crystal & symmetry & functional & result \\
\hline
In5N2PAs2 & R3m & HSEsol & volume of the unit cell (hexagonal axes, Z = 3) 649.0 Å³ \\
TiNb & Fd-3m & TM & unit-cell volume (16 atoms) 278.1 Å³; volume per atom 17.38 Å³ \\
Ag2 Ca1 I1 N1 & P4/mmm, #123 & LAK & cell volume 109.0 Å³; number of formula units Z 1 \\
ScVB4 & Cmmm & r2SCAN meta-GGA & cell volume V (Z = 4) 220.1 Å³; volume per atom 9.170 Å³ \\
Pt15 Sn3 Ti2 & R$\bar{3}$m, #166 & r2SCAN meta-GGA & volume of the conventional unit cell (hexagonal axes) 949.2 Å³; number of atoms in the cell 60 \\
La1 Ni1 Sc2 & P4mm, #99 & vdW-DF-cx & unit cell volume (Z = 1) 89.51 Å³ \\
zinc-blende InP & - & r2SCAN meta-GGA & cell volume 206.1 Å³; number of formula units Z 4; volume per atom 25.76 Å³ \\
chalcopyrite CuGaTe2 & I-42d & PET-OMAD-S (machine-learned potential) & cell volume 430.8 Å³; number of atoms in the cell 16; volume per atom 26.92 Å³ \\
Mg1 O2 Zn1 & Ima2, #46 & rigid-ion Morse (force field) & unit cell volume (32 atoms) 380.2 Å³ \\
Ga3 Ti4 V1 & I4/mmm, #139 & HSE06 hybrid DFT & unit cell volume (Z = 2) 244.2 Å³ \\
Cu3 Pd3 Sn2 & R3m, #160 & GGA-PBE & volume of the unit cell (hexagonal axes, Z = 3) 374.8 Å³ \\
Co5 Fe2 Ni1 & P4/mmm, #123 & PET-OMat-S (machine-learned potential) & unit cell volume (8 atoms) 88.59 Å³ \\
Al4 Ni1 Pt1 Sr2 & Amm2, #38 & r2SCAN meta-GGA & unit cell volume (Z = 2) 345.9 Å³ \\
Cs2 O1 & P2$_1$/c, #14 & GGA-PBE & volume of the unit cell 444.8 Å³; number of formula units Z 4 \\
Ga8 Ru1 Sc2 & P4/mmm, #123 & r2SCAN meta-GGA & unit cell volume 185.4 Å³; number of atoms in the cell 11 \\
N3 Ta1 Ti2 & P6$_3$/mmc, #194 & r2SCAN meta-GGA & unit-cell volume (Z = 2) 118.3 Å³ \\
K2SrSiO4 & I-42m & r2SCAN meta-GGA & unit cell volume (16 atoms) 268.1 Å³ \\
Au1 Hg2 Pa1 & Fm$\bar{3}$m, #225 & r2SCAN meta-GGA & volume of the unit cell (Z = 4) 359.0 Å³; volume per atom 22.44 Å³ \\
K1 Mg1 P1 & P4/nmm, #129 & PET-OMAD-S (machine-learned potential) & conventional cell volume (6 atoms) 147.0 Å³ \\
Nb1 O4 Tl3 & I$\bar{4}$2m, #121 & r2SCAN meta-GGA & unit cell volume 361.5 Å³; number of formula units Z 2 \\
Cd3 Hg1 Mg1 S5 & R3m, #160 & PET-OMat-S+D3(BJ) (machine-learned potential) & unit cell volume (hexagonal axes, 30 atoms) 742.2 Å³; volume per atom 24.74 Å³ \\
O7 Ru2 Sr3 & Cmc2$_1$, #36 & r2SCAN meta-GGA & unit cell volume (48 atoms) 630.2 Å³; volume per atom 13.13 Å³ \\
Li3CuGa4S8 & P-4 & r2SCAN meta-GGA & unit cell volume (16 atoms) 311.8 Å³ \\
NbPt6Ga & P4/mmm & MS2 & volume of the conventional unit cell (8 atoms) 120.0 Å³ \\
Bi2 Sb1 & C2/m, #12 & r2SCAN+rVV10 & unit cell volume (Z = 4) 408.0 Å³; volume per atom 34.00 Å³ \\
Au1 Se1 & C2/m, #12 & MACE-MPA-0 (a learned potential that was trained on PBE), at its own relaxed structure and not DFT's & unit cell volume (8 atoms) 208.0 Å³ \\
Cd5 S1 Te4 & R3m, #160 & r2SCAN+rVV10 & cell volume (hexagonal axes) 978.9 Å³; number of atoms in the cell 30 \\
B1 Ir3 Sc1 & Pm$\bar{3}$m, #221 & r2SCAN meta-GGA & volume of the conventional unit cell (Z = 1) 69.80 Å³ \\
Al1 As4 Ga3 & P3m1, #156 & GGA-PBE & conventional cell volume 191.0 Å³; number of formula units Z 1; volume per atom 23.88 Å³ \\
Bi1 Cs1 S2 & R3m, #160 & r2SCAN meta-GGA & unit cell volume (hexagonal axes, 12 atoms) 369.5 Å³ \\
TiGe2N4 & R3m & WC & volume of the unit cell (hexagonal axes) 443.2 Å³; number of atoms in the cell 42 \\
Pr2SnGe2 & P4/mbm & r2SCAN meta-GGA & unit cell volume 256.4 Å³; number of formula units Z 2; volume per atom 25.64 Å³ \\